Computed values

Within DFT-r2SCAN, Mn$_4$NiTa$_5$ [P4/mmm] is found to have a unit-cell volume of 141.9 Å³ and a number of atoms in the cell of 10.

Within DFT-PBEsol, X2-Y2SiO5 [C2/c] is found to have a unit-cell volume (Z = 8) of 847.6 Å³.

Cr$_3$Fe$_3$Sn$_2$ [Amm2] was studied in DFT-PBEsol, where its unit cell volume (Z = 2) equals 215.7 Å³.

Within optB88-vdW, Au [I4/mmm] is found to have a cell volume (2 atoms) of 36.37 Å³.

Within vdW-DF3-opt2, orthorhombic GeN$_2$Zn is found to have a unit-cell volume (Z = 4) of 183.8 Å³ and a volume per atom of 11.49 Å³.

Within DFT-r2SCAN, Ag$_4$In$_3$Sb$_4$Sn [Pm] is found to have a cell volume (12 atoms) of 288.0 Å³.

LiTi2Al5 [P4/mmm] was studied in DFT-r2SCAN, where its volume of the unit cell (8 atoms) equals 123.1 Å³ and its volume per atom equals 15.39 Å³.

Within DFT-r2SCAN, RaSr2Cd6As6 [P-31m] is found to have a cell volume of 404.7 Å³ and a number of atoms in the cell of 15.

Within vdW-DF-cx, cubanite (CuFe$_2$S$_3$) is found to have a unit cell volume (Z = 4) of 413.3 Å³ and a volume per atom of 17.22 Å³.

Au$_3$Hf$_4$Na$_5$O$_{12}$ [P$\bar{6}$2m] was studied in DFT-r2SCAN, where its unit-cell volume (24 atoms) equals 324.5 Å³.

Within DFT-r2SCAN, BGeY [I4$_1$md] is found to have a cell volume V (12 atoms) of 189.2 Å³.

Within DFT-HSE06, AgAs$_2$Li$_5$ [P$\bar{6}$m2] is found to have a cell volume V (8 atoms) of 132.5 Å³ and a volume per atom of 16.56 Å³.

Within DFT-r2SCAN, GeLi$_2$N$_2$ [I$\bar{4}$2d] is found to have a unit cell volume (20 atoms) of 199.4 Å³.

MoS$_4$Zr [Pm] was studied in rVV10, where its unit cell volume equals 121.7 Å³, its number of atoms in the cell equals 6 and its volume per atom equals 20.28 Å³.

Al$_7$Pt$_5$Rh$_2$ [Cmmm] was studied in BEEF-vdW, where its cell volume V equals 405.8 Å³ and its number of formula units Z equals 2.

Within DFT-r2SCAN, Ca$_3$Fe$_4$Ga$_4$ [I$\bar{4}$3m] is found to have a unit cell volume of 430.8 Å³ and a number of formula units Z of 2.

ordered Si$_{0.5}$Ge$_{0.5}$ [Pmm2] was studied in DFT-r2SCAN, where its unit-cell volume (12 atoms) equals 257.6 Å³.

Within r²SCAN+rVV10, Cu$_4$La$_5$Zn [P4/mmm] is found to have a unit cell volume (10 atoms) of 242.6 Å³ and a volume per atom of 24.26 Å³.

Within DFT-PBEsol, HfMg$_2$N$_4$Ti [P2/m] is found to have a cell volume of 83.04 Å³ and a number of formula units Z of 1.

Within DFT-r2SCAN, BaInLa$_6$ [P4/mmm] is found to have a cell volume V (Z = 2) of 596.5 Å³.

Within DFT-PBEsol, S$_4$SnTi [Imma] is found to have a volume of the unit cell of 517.0 Å³, a number of formula units Z of 4 and a volume per atom of 21.54 Å³.

rhombohedral BiI3 [R-3] was studied in DFT (LDA), where its unit cell volume (hexagonal axes) equals 952.1 Å³, its number of atoms in the cell equals 24 and its volume per atom equals 39.67 Å³.

In3PAs2 [Imm2] was studied in PET-OMat-S (machine-learned potential), where its unit-cell volume equals 342.5 Å³ and its number of atoms in the cell equals 12.

Within DFT-r2SCAN, zinc-blende SZn is found to have a unit cell volume (Z = 4) of 156.4 Å³.

BiInSe$_2$Te [R3m] was studied in PBE+D3(BJ), where its conventional cell volume (hexagonal axes, 15 atoms) equals 425.2 Å³.

Within DFT-r2SCAN, TiPd3Zn2 [P-3m1] is found to have a cell volume of 86.82 Å³ and a number of atoms in the cell of 6.

Hf$_2$NbSi$_4$Zr [Pmmm] was studied in PET-OMat-S (machine-learned potential), where its conventional cell volume (8 atoms) equals 139.1 Å³ and its volume per atom equals 17.38 Å³.

Cr$_4$O$_7$Rb$_2$ [P2$_1$/m] was studied in DFT-r2SCAN, where its conventional cell volume equals 313.3 Å³ and its number of formula units Z equals 2.

ordered Al$_{0.5}$Ga$_{0.5}$N [P3m1] was studied in MACE-MPA-0 (machine-learned potential), where its unit cell volume equals 44.81 Å³ and its number of atoms in the cell equals 4.

C$_2$H$_6$Hg [P2$_1$/c] was studied in HSE06+D3(BJ), where its conventional cell volume equals 393.8 Å³, its number of formula units Z equals 4 and its volume per atom equals 10.94 Å³.

NiTiF8 [P-421m] was studied in r²SCAN+rVV10, where its cell volume V equals 228.4 Å³, its number of atoms in the cell equals 20 and its volume per atom equals 11.42 Å³.

Pb2TeI2 [R-3m] was studied in rev-vdW-DF2, where its volume of the conventional unit cell (hexagonal axes, Z = 3) equals 590.4 Å³.